DFT results

compound  space group  functional  result
Tl3VSe2S2  Fmm2  r2SCAN+rVV10 shifted to the HSE06 gap  refractive index n along [100] at λ = 589 nm 3.31; index of refraction along b at a wavelength of 589 nm 3.56; RI at 589 nm (along c) 3.40
Ba3WO6  C2/m  r2SCAN shifted to the HSE06 gap  index of refraction along b at a wavelength of 589 nm 2.08; real part of the refractive index at 589 nm with the electric field 15° off the a axis 2.08; principal refractive index at 589 nm (axis inclined 49° to c) 2.11
C5H11NNiO7S  P2_1  r2SCAN+rVV10 shifted to the HSE06 gap  real part of the refractive index at 589 nm with the electric field 31° off the a axis 1.63; principal refractive index at 589 nm (axis inclined 45° to c) 1.68; index of refraction along b at a wavelength of 589 nm 1.70
RaLa2Br8  C2/m  r2SCAN+rVV10 shifted to the HSE06 gap  principal refractive index at 589 nm (axis inclined 42° to c) 2.00; real part of the refractive index at 589 nm with the electric field 28° off the a axis 2.06; index of refraction along b at a wavelength of 589 nm 2.06
NpSnBr6  C2/m  r2SCAN+rVV10 shifted to the HSE06 gap  index of refraction along b at a wavelength of 589 nm 2.14; real part of the refractive index at 589 nm with the electric field 47° off the a axis 2.46; principal refractive index at 589 nm (axis inclined 30° to c) 2.86
K2TbYSe4  P2/m  r2SCAN+rVV10 shifted to the HSE06 gap  index of refraction at 589 nm for light polarized perpendicular to the ab-plane 2.31; refractive index n along [100] at λ = 589 nm 2.47; index of refraction along b at a wavelength of 589 nm 2.47
GeAs2O4  P21/c  r2SCAN shifted to the HSE06 gap  principal refractive index at 589 nm (axis inclined 41° to c) 2.02; index of refraction along b at a wavelength of 589 nm 2.04; real part of the refractive index at 589 nm with the electric field 21° off the a axis 2.09
LaInPo2  Amm2  r2SCAN shifted to the HSE06 gap with spin–orbit coupling  refractive index n along [100] at λ = 589 nm 2.67; index of refraction along b at a wavelength of 589 nm 2.81; RI at 589 nm (along c) 4.45